First-principles data

Q: What does DFT (r2SCAN) give for AlInCu (P4/nmm)?
A: The shear modulus is 47.7 GPa, the Young's modulus is 121 GPa, the Poisson ratio is 0.27, the density is 6.27 g/cm³, the hydrostatic bulk modulus is 86.9 GPa and the universal anisotropy index is 0.07.

Q: What does r2SCAN+rVV10 give for Fd-3m La2Hf2O7(110) on P42/mnm TiO2(100)?
A: The work of separation is 0.98 J/m², the shortest distance across is 1.80 Å and the interface dipole is -1.80 eV.

Task: estimate the r2SCAN+rVV10 result for C15H13KN2OS2 (P-1).
Answer: electron mass (at 11° from [1−10]) 2.2 m_e and electron mass (at 13° from a) 8.0 m_e

Q: What does DFT (r2SCAN) give for SrMnAl3 (Pm-3m)?
A: The density is 3.658 g/cm³, the mean distance to the nearest neighbour is 2.525 Å, the lattice constant a is 4.664 Å and the mean distance from the Al site to its 2 nearest neighbours is 2.332 Å.

Task: estimate the DFT (r2SCAN) result for BiGd3O3 (C2/m).
Answer: largest atomic moment 6.86 μB, magnetisation 0.00 T and lead of parallel spins over the best other order -9 meV per magnetic atom

Q: What does DFT (r2SCAN) give for half-Heusler BiNiMg(110) (terminated by BiNiMg over BiNiMg)?
A: The surface energy is 0.93 J/m².

Task: estimate the DFT (r2SCAN) result for Pt4NiSr2Ge3 (P-4m2).
Answer: states at Fermi level with spin-orbit coupling 0.54 per eV per atom

Q: What does BEEF-vdW give for Ni9CrSc2 (P4/mmm) (+1.5% uniaxial deformation along [001], cell otherwise fixed)?
A: The density of states within about 0.4 eV of the Fermi level is 1.035 states/eV per atom, the spin polarisation near the Fermi level is 33.54 %, the largest spin moment on one atom is 1.804 μB, the energy relative to the unstrained cell is 1.877 meV/atom and the uniaxial stress, positive in tension is 3.197 GPa.